Calculated properties

At the r2SCAN level, Ag1 Na1 Sb1 (#129) shows a unit cell volume (Z = 2) of 148.5 Å³. According to MACE-MPA-0+D3(BJ) (machine-learned potential), Al1 O3 Sc1 (#156) has a unit cell volume of 56.09 Å³, a number of formula units Z of 1 and a volume per atom of 11.22 Å³. According to r2SCAN, C5 Si3 Ti1 W1 (#156) has a cell volume of 114.2 Å³ and a number of atoms in the cell of 10. At the r2SCAN level, Pt1 Rh4 (#87) shows a volume of the conventional unit cell of 140.3 Å³ and a number of formula units Z of 2.